* Ca2Fe2Si2C in C2/m, (001) face, terminated by Ca over Si: r²SCAN surface formation energy 0.80 J/m2
* Cd6GeO8 in Fm-3m, (311) face: r²SCAN surface formation energy 1.19 J/m2
* W2MoMn3B4 in Amm2, (122) face: r²SCAN surface formation energy 2.97 J/m2
* BiGaO4 in Cmmm, (311) face: r²SCAN surface formation energy 0.64 J/m2